First-principles data

xenotime HoO4P by GGA-PBE => unit-cell volume 290.9 Å³, number of atoms in the cell 24
Co (Fm-3m, no. 225) by GGA-PBEsol => unit-cell volume (4 atoms) 41.49 Å³
In2B6N5P3 (P3m1) by GGA-PBEsol => unit cell volume (Z = 1) 165.1 Å³
CHf2In MAX phase by GGA-PBEsol => volume of the unit cell (8 atoms) 137.6 Å³, volume per atom 17.20 Å³
Er2K3Sb3 (Cmcm, no. 63) by r²SCAN => unit cell volume 1247 Å³, number of atoms in the cell 32
O2Ti (I41/amd, no. 141) by r²SCAN => cell volume 292.2 Å³, number of formula units Z 4
RuV3 (Fm-3m, no. 225) by GGA-PBEsol => unit cell volume (Z = 4) 206.2 Å³
AlNi2P (P21/c, no. 14) by GGA-PBEsol => unit cell volume 193.5 Å³, number of atoms in the cell 16
cubic NZr by r²SCAN => conventional cell volume 96.45 Å³, number of formula units Z 4
Pd3Cu2In (P-6m2) by PET-OMat-S (machine-learned potential) => volume of the conventional unit cell 93.34 Å³, number of atoms in the cell 6
ScGaO3 (R3c) by PET-OMAD-S (machine-learned potential) => conventional cell volume (hexagonal axes) 317.8 Å³, number of atoms in the cell 30, volume per atom 10.59 Å³
GePdTe (Pca21, no. 29) by r²SCAN => unit-cell volume 253.9 Å³, number of formula units Z 4
CoSiTa (R-3m, no. 166) by r²SCAN => unit cell volume (hexagonal axes) 271.3 Å³, number of atoms in the cell 18
CdLiTe3Zn (P-3m1, no. 164) by r²SCAN+rVV10 => volume of the conventional unit cell (Z = 2) 352.0 Å³, volume per atom 29.33 Å³
Al3As2GaNP (Cm, no. 8) by PET-OMAD-S (machine-learned potential) => unit-cell volume (16 atoms) 296.4 Å³, volume per atom 18.52 Å³
Cl9P (C2, no. 5) by r²SCAN+rVV10 => unit cell volume 604.0 Å³, number of formula units Z 2